First-principles data

With r²SCAN+rVV10, we obtain for rubidium plutonium tin selenide (Rb2PuSnSe4) in P2/m, no. 10 an energy separation to the next valence band of the same spin of 0.00 eV.
Calculations on Rb3Bi2NpS6 in C2/m with r²SCAN+rVV10 yield an energy separation to the next valence band of the same spin of 0.11 eV.
Calculations on La2TiVO6 in P21/c with r²SCAN+U yield an energy separation to the next valence band of the same spin of 0.03 eV.
Calculations on bismuth manganese vanadium oxide (BiMnVO5) in P-1, no. 2 with r²SCAN+U yield an energy separation to the next valence band of the same spin of 0.03 eV.
With r²SCAN+rVV10, we obtain for PmGdO2I2 in P4mm, no. 99 an energy separation to the next valence band of the same spin of 0.00 eV.
With r²SCAN+U, we obtain for CsCrW2O8 in P-3m1 an energy separation to the next valence band of the same spin of 0.05 eV.
Calculations on cadmium manganese chloride (CdMn3Cl8) in R-3m, no. 166 with r²SCAN+U+rVV10 yield an energy separation to the next valence band of the same spin of 0.00 eV.
Calculations on Pb2Mn(BO3)2 in C2/m, no. 12 with r²SCAN+U yield an energy separation to the next valence band of the same spin of 0.38 eV.
Calculations on barium neodymium manganese sulfide (BaNd2MnS5) in I4/mcm, no. 140 with r²SCAN yield an energy separation to the next valence band of the same spin of 0.00 eV.
With r²SCAN+rVV10, we obtain for Rb2CeYS4 in P2/m an energy separation to the next valence band of the same spin of 2.00 eV and an energy offset to the valence-band maximum of the other spin channel of 2.03 eV.
With r²SCAN+U+rVV10, we obtain for lithium lead manganese iodide (Li2PbMnI6) in R3, no. 146 an energy separation to the next valence band of the same spin of 0.02 eV.
With r²SCAN+rVV10, we obtain for ordered RbGdTe1.5S0.5 in P3m1, no. 156 an energy separation to the next valence band of the same spin of 0.00 eV.
Calculations on cesium tetrabromocuprate in P4/mmm, no. 123 with r²SCAN+rVV10 yield an energy separation to the next valence band of the same spin of 0.33 eV.
With r²SCAN+rVV10, we obtain for potassium copper indium chloride (KCu2InCl8) in P-1, no. 2 an energy separation to the next valence band of the same spin of 0.01 eV.
Calculations on potassium beryllium plutonium chloride (KBe2PuCl8) in R-3, no. 148 with r²SCAN+rVV10 yield an energy separation to the next valence band of the same spin of 0.20 eV and an energy offset to the valence-band maximum of the other spin channel of 1.17 eV.
Calculations on FeV(PO4)2F2 in P-1, no. 2 with r²SCAN+U yield an energy separation to the next valence band of the same spin of 0.17 eV.